Simulation summary

formula; space group; theory; result
tetragonal Au4MnTe4; I-42m, No. 121; HSE06; volume of the unit cell (Z = 2) 499.2 Å³
cubic Ti; Im-3m, No. 229; LAK; conventional cell volume (2 atoms) 36.00 Å³
tetragonal Rh4Cu5; I4/mmm, No. 139; r2SCAN; cell volume (18 atoms) 228.2 Å³
hexagonal Rb6Po2S; P-62m, No. 189; r²SCAN+rVV10; "volume of the unit cell (9 atoms) 383.8 Å³; volume per atom 42.65 Å³"
orthorhombic YB; Cmcm, No. 63; r²SCAN+D3(BJ); "cell volume V 145.1 Å³; number of atoms in the cell 8"
cubic GdCo12Cu; Fm-3c, No. 226; PBE+U; "unit-cell volume (Z = 8) 1406 Å³; volume per atom 12.55 Å³"
orthorhombic Sc3ZnB5; Cmcm, No. 63; PBEsol; "volume of the unit cell 391.0 Å³; number of formula units Z 4"
stibioclaudetite (SbAsO3); -; HSE06+D3; "volume of the unit cell 310.0 Å³; number of atoms in the cell 20; volume per atom 15.50 Å³"
monoclinic Ca2PtCuAl4; Pm, No. 6; PET-OMat-S (machine-learned potential); "unit cell volume 157.8 Å³; number of formula units Z 1"
trigonal NaLaCdCl6; P-31c, No. 163; r²SCAN+rVV10; unit cell volume (Z = 2) 495.2 Å³
orthorhombic Pb3Si5; C222, No. 21; r2SCAN; "volume of the unit cell 353.8 Å³; number of formula units Z 2"
tetragonal Pr2Pt2In; P4/mbm, No. 127; r2SCAN; "cell volume V 242.4 Å³; number of formula units Z 2; volume per atom 24.24 Å³"
rhombohedral In4Ga3P6Sb; R3m, No. 160; PET-OMat-S (machine-learned potential); "cell volume (hexagonal axes) 1064 Å³; number of formula units Z 3"
Cs2SbF5; Cmcm; PBEsol; "unit cell volume (32 atoms) 680.4 Å³; volume per atom 21.26 Å³"
monoclinic Fe5Co3Ni2; C2/m, No. 12; PBEsol; conventional cell volume (Z = 2) 219.3 Å³
Hf2WGa2; P4/mbm; r2SCAN; "volume of the unit cell (10 atoms) 173.8 Å³; volume per atom 17.38 Å³"